DFT results

compound  space group  theory  remark  result
TiSi2(001) (Fddd)/Li3Sb(111) interface  -  r2SCAN+rVV10  this method failed a lab check: work of separation  work of separation 1.31 J/m²
Ca2PtZn3  P63/mmc, #194  r²SCAN  -  quadrupole coupling size (Zn) 8.95 MHz; highest NQR line (Zn) 2.40 MHz
CrCo2Zn2  I4/mmm, #139  r²SCAN  -  mean Bader basin volume (Cr) 10.0 Å³; mean Bader basin volume (Co) 12.3 Å³; mean Bader basin volume (Zn) 12.6 Å³
CrCoIr2  Cmcm, #63  r2SCAN + SOC  -  spin magnetisation 0.08 T